First-principles data

1. orthorhombic Al$_{4}$AgSe$_{7}$ in Pmn2$_{1}$, orthorhombic: HSE calculated band gap 0.36 eV
2. Pd2O3 in Cmmm: r²SCAN Weiss temperature θ$_{W}$ 31 K
3. triclinic SnCsS$_{3}$ in P-1, triclinic: HSE high-frequency dielectric constant 4.51, refractive index 2.12, optical birefringence 0.376, R (below E$_{g}$) 0.129, α$_{e}$ 19.4 Å³ per formula unit
4. orthorhombic GaZnON in Pmc2$_{1}$, orthorhombic: r²SCAN high-frequency dielectric constant 4.93, lattice contribution to the permittivity ε$_{latt}$ 5.16, refractive index 2.22, optical birefringence 0.045, R (below E$_{g}$) 0.144, α$_{e}$ 6.30 Å³ per formula unit
5. Ta4Zr3W in P4/mmm: PET-OMAD-S (machine-learned potential) (remark: without LO-TO splitting) highest phonon wavenumber at q = 0 (without LO–TO splitting) 182 cm⁻¹
6. orthorhombic PdHg$_{2}$F$_{4}$ in Immm, orthorhombic: r2SCAN+rVV10 m$_{e}$* along b 1.7 m₀, electron effective mass along the a axis 3.1 m₀, electron m* (∥ c) 3.8 m₀
7. orthorhombic CoMn$_{3}$Ti$_{4}$ in Pmmm, orthorhombic: r²SCAN mean imaginary part of the interband dielectric function from 800 to 2500 nm 32
8. monoclinic SnTa$_{4}$ in C2/m, monoclinic: r²SCAN intraband plasma frequency 2.86 eV, Fermi velocity v$_{F}$ (rms) 2.65 ×10⁵ m/s, λ × ρ$_{0}$ 17.8 ×10⁻¹⁶ Ω m², smallest principal plasma frequency 2.55 eV, largest intraband plasma frequency 3.34 eV, ρ × λ (best axis) 13.0 ×10⁻¹⁶ Ω m²
9. monoclinic VGa$_{3}$Na$_{3}$O$_{8}$ in C2/m, monoclinic: r2SCAN+U m$_{e}$* 6.10 m₀
10. tetragonal Cu$_{3}$NbTi$_{4}$ in P4/mmm, tetragonal: MACE-MPA-0 (machine-learned potential) C$_{44}$ 55.50 GPa, isotropic Poisson ratio (VRH) 0.401
11. tetragonal Ga$_{9}$Rb$_{2}$Fr in I-4m2, tetragonal: r²SCAN avg. Bader vol. (Fr) 36.7 Å^3, avg. Bader vol. (Rb) 26.8 Å^3, avg. Bader vol. (Ga) 23.9 Å^3
12. orthorhombic perovskite scandium aluminate: GGA-PBEsol C$_{33}$ 390 GPa, C$_{44}$ 117 GPa, C$_{66}$ 157 GPa
13. orthorhombic Rb$_{2}$NpO$_{6}$ in Immm, orthorhombic: r²SCAN atomic volume 19.3 Å3/atom
14. HfFeRhGa in F-43m: r²SCAN calculated band gap 0.00 eV
15. cubic silver tetracyanoborate (AgBC$_{4}$N$_{4}$) in P-43m, cubic: PET-MAD-S 1.6 (machine-learned potential) formation enthalpy 0.24 eV atom⁻¹
16. tetragonal ZnVY$_{2}$N in P4/mmm, tetragonal: r²SCAN R(450 nm) 48 %, R(550 nm) 51 %, R(633 nm) 54 %, R(650 nm) 54 %
17. cubic lithium bismuthide in Fm-3m, cubic: r²SCAN static dielectric constant ε$_{0}$ 25.0
18. tetragonal RuBaO$_{4}$ in I4$_{1}$/amd, tetragonal: r²SCAN weighted surface energy of the Wulff shape 0.33 J m⁻², Wulff area fraction of the main facet family 67 %, equilibrium morphology flatness 1, elongation of the Wulff polyhedron 1.78, Wadell sphericity of the Wulff polyhedron 0.84, energy of formation of a 5 nm nanocrystal -1.722 eV atom⁻¹
19. Ta6W5Ir in Immm: r²SCAN intraband plasma frequency 5.44 eV, Fermi velocity v$_{F}$ (rms) 6.65 ×10⁵ m/s, λ × ρ$_{0}$ 11.7 ×10⁻¹⁶ Ω m², smallest principal plasma frequency 5.15 eV, largest intraband plasma frequency 5.71 eV, ρ × λ (best axis) 10.9 ×10⁻¹⁶ Ω m²
20. substitutional B on the Si site at the TiSi(111)/Si(001) interface, impurity sheet density 1.12×10¹⁴ cm⁻²: HSE (remark: an idealized interface; the same calculation in r2SCAN failed its lab check) electron SBH 0.56 eV, Φ$_{Bp}$ 0.59 eV
21. TlI(001) (Cmcm)/SrTiO$_{3}$(110) (Pm-3m) stack: r2SCAN+rVV10 interface separation energy 0.546 J m⁻², shortest interfacial contact distance 2.39 Å, interfacial dipole -0.169 eV
22. CuAu(101)/ZrO$_{2}$(−111) (baddeleyite type) interface: r2SCAN+rVV10 interfacial separation 1.93 Å
23. orthorhombic dibarium ferrite (Ba$_{2}$Fe$_{2}$O$_{5}$) in Imma, orthorhombic: r2SCAN+U E(VB) − E(VB−1) in the spin channel of the valence-band maximum 0.00 eV
24. K₂BaSnSeS₃ in Cc, #9: r²SCAN e$_{33}$,max 0.69 C m⁻², g$_{33}$,max 421.9 mV m/N, maximum thickness-extensional electromechanical coupling k_t² 15.1 %, max. thickness-shear k² 41.3 %, largest thin-film transverse piezoelectric coefficient e31,f 1.11 C m⁻², highest thin-film figure of merit for energy harvesting (e31,f²/ε) 10.1 GPa
25. orthorhombic In$_{11}$Ba$_{3}$ in Immm, orthorhombic: r²SCAN intraband plasma frequency 3.85 eV, Fermi velocity v$_{F}$ (rms) 6.42 ×10⁵ m/s, λ × ρ$_{0}$ 23.0 ×10⁻¹⁶ Ω m², smallest principal plasma frequency 3.37 eV, largest intraband plasma frequency 4.25 eV, ρ × λ (best axis) 20.7 ×10⁻¹⁶ Ω m²
26. tetragonal Ni$_{2}$NdSb$_{2}$ in I4/mmm, tetragonal: r²SCAN principal EFG component V$_{zz}$ at the Ni site 0.43 ×10²¹ V/m², Ni-site field-gradient asymmetry parameter 0.00, Ni quadrupolar coupling magnitude 1.66 MHz, highest-frequency Ni NQR line 0.832 MHz, principal EFG component V$_{zz}$ at the Sb site 20.7 ×10²¹ V/m², Sb-site field-gradient asymmetry parameter 0.00
27. orthorhombic PdRb$_{2}$F$_{3}$Cl in Amm2, orthorhombic, +2.25% shear deformation between [001] and [010]: TASK calculated minimum vertical band gap 2.432 eV
28. monoclinic Fe$_{2}$KBr$_{8}$ in C2/m, monoclinic: HSE calculated minimum direct band gap 1.42 eV
29. orthorhombic SrNaBr$_{2}$Cl in Cmcm, orthorhombic: r2SCAN+rVV10 shifted to the HSE06 gap refractive index n$_{a}$ at 589 nm 1.80, n$_{b}$(589 nm) 1.77, real part of the refractive index for E ∥ c at 589 nm 1.80
30. tetragonal ZnCu$_{2}$Ni$_{5}$ in I4/mmm, tetragonal: r²SCAN Ni-3d N(E$_{F}$) per eV per Ni atom 0.81, Cu-3d N(E$_{F}$) per eV per Cu atom 0.23, Zn-3d N(E$_{F}$) per eV per Zn atom 0.016
31. CaAl2SiO6 in Cc: HSE calculated minimum direct band gap 6.74 eV, calculated E$_{g}$^SOC 6.65 eV
32. orthorhombic CuRu$_{6}$Ta$_{5}$ (001) in Immm, orthorhombic, 13.1 Å thin film: rev-vdW-DF2 (remark: doubtful: it includes the strain energy of another functional's geometry) surface energy σ 2.77 J m⁻²